First-principles data

DFT-r2SCAN predicts that the (010) face of Li2Ca6Tl [Fmmm] (remark: on (010), next to Ca) has a r2SCAN NH3* dissociation barrier of 0.84 eV, a dissociative adsorption barrier of gas-phase NH3 (r2SCAN) of 0.09 eV and a NH3 dissociation TS energy (r2SCAN) of 0.088 eV.

r2SCAN+rVV10 gives SrCaAg2Sb2 [P-3m1] a bulk modulus K of 52 GPa.

DFT-r2SCAN predicts that Fe2Pt [Fd-3m] has a real permittivity ε′ at 633 nm of 1.8 and an imaginary relative permittivity (2nk) at 633 nm of 23.

DFT-r2SCAN predicts that HfFe4P2 [P42/mnm] has a cell volume per atom of 12.6 Å³/atom.

r2SCAN+rVV10 with HSE06 band edges predicts that the Si3Ge (210) (P-4m2) [diamond structure (310)]/Ge (100) (Fd-3m) interface, lattice match 4 has a VBO (Si3Ge − Ge) of -0.336 eV and a CBO (Si3Ge − Ge) of -0.182 eV.

DFT-r2SCAN gives Ba2Ag2Zn [C2/m] a real permittivity ε′ at 633 nm of -9.9 and an imaginary relative permittivity (2nk) at 633 nm of 11.

r2SCAN with HSE06 band edges predicts that tin replacing bismuth (SnBi) in Bi3Ga5O12 [Ia-3d] has an emission FWHM at room temperature for electron capture in charge state 0 of 0.65 eV.

DFT-r2SCAN gives Y8As4S3 [C2/m] a ħω_p of 3.02 eV, a √⟨v_F²⟩ of 4.24 ×10⁵ m/s, a bulk resistivity × electron mean free path of 25.8 ×10⁻¹⁶ Ω m², a ħω_p,min of 2.91 eV, a maximum Drude plasma frequency of 3.12 eV and a figure of merit ρλ along the optimal transport axis of 24.0 ×10⁻¹⁶ Ω m².